C11H16ClN5O2 (Cc, no. 9) by r²SCAN+rVV10 → hydrostatic pressure coefficient of the energy gap -96.2 meV/GPa, calculated band-gap deformation potential dE_g/d ln V 1.29 eV, calculated rate of change of the minimum vertical gap with the natural logarithm of volume 1.09 eV, modulus of hydrostatic compression 13.4 GPa